Within r2SCAN, Al2Pd4ScTi (space group P4/mmm) is found to have an average atomic basin volume of scandium from Bader analysis of 9.9 Å3, an average atomic basin volume of titanium from Bader analysis of 9.6 Å3, an average atomic basin volume of palladium from Bader analysis of 21.4 Å3 and an average atomic basin volume of aluminum from Bader analysis of 9.2 Å3. LaPdBi2 (space group I4/mmm) was studied in r²SCAN+rVV10, where its average atomic basin volume of lanthanum from Bader analysis equals 23.0 Å3, its average atomic basin volume of palladium from Bader analysis equals 20.7 Å3 and its average atomic basin volume of bismuth from Bader analysis equals 32.2 Å3. Within r²SCAN+rVV10, C2H6O6S2Zn (space group Cc) is found to have an average atomic basin volume of zinc from Bader analysis of 9.0 Å3, an average atomic basin volume of hydrogen from Bader analysis of 4.6 Å3, an average atomic basin volume of carbon from Bader analysis of 8.0 Å3, an average atomic basin volume of oxygen from Bader analysis of 15.0 Å3 and an average atomic basin volume of sulfur from Bader analysis of 14.4 Å3. Within r2SCAN, Cs2F12Mg3Sc (space group R-3m) is found to have an average atomic basin volume of cesium from Bader analysis of 38.5 Å3, an average atomic basin volume of magnesium from Bader analysis of 4.4 Å3, an average atomic basin volume of scandium from Bader analysis of 8.0 Å3 and an average atomic basin volume of fluorine from Bader analysis of 15.6 Å3. Within r2SCAN, NiRu5Y6 (space group Immm) is found to have an average atomic basin volume of yttrium from Bader analysis of 14.5 Å3, an average atomic basin volume of nickel from Bader analysis of 21.1 Å3 and an average atomic basin volume of ruthenium from Bader analysis of 25.1 Å3. FeGe4La2Pt3 (space group P-4m2) was studied in r2SCAN, where its average atomic basin volume of lanthanum from Bader analysis equals 21.1 Å3, its average atomic basin volume of iron from Bader analysis equals 14.3 Å3, its average atomic basin volume of platinum from Bader analysis equals 23.3 Å3 and its average atomic basin volume of germanium from Bader analysis equals 16.6 Å3. Within r²SCAN+U, LaMn2O12Sr3Ti2 (space group R-3m) is found to have an average atomic basin volume of strontium from Bader analysis of 15.4 Å3, an average atomic basin volume of lanthanum from Bader analysis of 17.4 Å3, an average atomic basin volume of manganese from Bader analysis of 6.8 Å3, an average atomic basin volume of titanium from Bader analysis of 6.6 Å3 and an average atomic basin volume of oxygen from Bader analysis of 12.0 Å3. Within r2SCAN, As4Rh (space group P21/c) is found to have an average atomic basin volume of rhodium from Bader analysis of 17.4 Å3 and an average atomic basin volume of arsenic from Bader analysis of 19.5 Å3. CGeSbSc4 (space group Cmcm) was studied in r2SCAN, where its average atomic basin volume of scandium from Bader analysis equals 11.7 Å3, its average atomic basin volume of germanium from Bader analysis equals 36.9 Å3, its average atomic basin volume of carbon from Bader analysis equals 16.1 Å3 and its average atomic basin volume of antimony from Bader analysis equals 39.9 Å3. Within r²SCAN+U, NiO9P2W (space group Pnma) is found to have an average atomic basin volume of nickel from Bader analysis of 8.9 Å3, an average atomic basin volume of tungsten from Bader analysis of 8.8 Å3, an average atomic basin volume of phosphorus from Bader analysis of 2.9 Å3 and an average atomic basin volume of oxygen from Bader analysis of 16.1 Å3. Within r²SCAN+U, As2CoMgO7 (space group P21/c) is found to have an average atomic basin volume of magnesium from Bader analysis of 4.9 Å3, an average atomic basin volume of cobalt from Bader analysis of 10.6 Å3, an average atomic basin volume of arsenic from Bader analysis of 7.4 Å3 and an average atomic basin volume of oxygen from Bader analysis of 14.8 Å3. Within r2SCAN, Ca2Pd4AlSi3 (space group P-4m2) is found to have an average atomic basin volume of calcium from Bader analysis of 13.3 Å3, an average atomic basin volume of palladium from Bader analysis of 23.1 Å3, an average atomic basin volume of aluminum from Bader analysis of 8.6 Å3 and an average atomic basin volume of silicon from Bader analysis of 16.5 Å3. Within r²SCAN+rVV10, Ba6IrO2 (space group C2/m) is found to have an average atomic basin volume of barium from Bader analysis of 50.2 Å3, an average atomic basin volume of iridium from Bader analysis of 44.9 Å3 and an average atomic basin volume of oxygen from Bader analysis of 21.1 Å3. Al2Sn3Sr3 (space group Cmcm) was studied in r2SCAN, where its average atomic basin volume of strontium from Bader analysis equals 21.9 Å3, its average atomic basin volume of aluminum from Bader analysis equals 19.7 Å3 and its average atomic basin volume of tin from Bader analysis equals 44.3 Å3. Within r²SCAN+U+rVV10, BrClOV (space group C2) is found to have an average atomic basin volume of vanadium from Bader analysis of 8.3 Å3, an average atomic basin volume of oxygen from Bader analysis of 13.8 Å3, an average atomic basin volume of bromine from Bader analysis of 30.8 Å3 and an average atomic basin volume of chlorine from Bader analysis of 27.2 Å3. CuIr5S8 (space group F-43m) was studied in r2SCAN, where its average atomic basin volume of copper from Bader analysis equals 14.2 Å3, its average atomic basin volume of iridium from Bader analysis equals 16.6 Å3 and its average atomic basin volume of sulfur from Bader analysis equals 17.8 Å3.